1. PdCoZr2Si2 (space group C2/m): PET-OMat-S (machine-learned potential) unit cell volume 189.1 Å³, number of formula units Z 2